Compound & Space group & Case & Theory & Result \\
\hline
beta-ruthenium tetraphosphide & No. 2 & (2 2 -1) slab, terminated by 2 P, with Ru3P8 beneath & r²SCAN & filled surface states above valence top 0.21 eV; empty surface states below conduction bottom 0.70 eV; tensile surface stress averaged over directions 0.7 N/m \\
Rb2Se2 & No. 189 & (10-10) slab, Rb-terminated, with 2 Se, Rb and Rb2Se2 beneath & r2SCAN+rVV10 & filled surface states above valence top 0.58 eV; tensile surface stress averaged over directions -0.1 N/m \\
RuCaO4 & No. 60 & (1 1 1) slab, terminated by a half layer of O, with O, a half layer of O and 2 O beneath & r²SCAN & filled surface states above valence top 0.38 eV; tensile surface stress averaged over directions 1.2 N/m \\
ordered K0.75Li0.25Si & No. 62 & (0 1 0) slab, terminated by a half layer of Li, with K beneath & r²SCAN & filled surface states above valence top 0.13 eV; empty surface states below conduction bottom 0.38 eV; tensile surface stress averaged over directions 0.4 N/m \\
GaMgF5 & No. 20 & (0 1 0) slab, terminated by a half layer of F, with Ga beneath & r²SCAN & filled surface states above valence top 1.50 eV; tensile surface stress averaged over directions 0.0 N/m \\
scheelite-type zirconium silicate & - & (0 0 1) slab, terminated by 2 O, with ZrSi beneath & r²SCAN & filled surface states above valence top 0.19 eV; tensile surface stress averaged over directions 3.9 N/m \\
Cs4Re6(CN)4S9 & P-1 & (11-1) surface, ending in 2 N (out of CsN2S2) over Cs (out of Cs2S2), 2 C, CsS2 (out of Cs2S2), 2 S, 2 Re, CsS2 (out of CsN2S2) and CsN2S2 & r2SCAN+rVV10 & filled surface states above valence top 0.23 eV; tensile surface stress averaged over directions 0.1 N/m \\
CaBa2F6 & No. 71 & (0 1 3) slab, F-terminated, with 2 F beneath & r²SCAN & filled surface states above valence top 0.39 eV; empty surface states below conduction bottom 0.17 eV; tensile surface stress averaged over directions 1.1 N/m \\